First-principles data

Crystal  Space group  Method  Result
lutetium iron boride LuFe₄B  P6/mmm  r2SCAN meta-GGA  site moments (B) -0.19 μB
BaTiTeO6  P312  r2SCAN meta-GGA  electronic permittivity 3.70; ionic permittivity 9.10; refractive index 1.92; birefringence 0.251; reflectance below the gap 0.100; electronic polarisability 15.4 Å³ per formula unit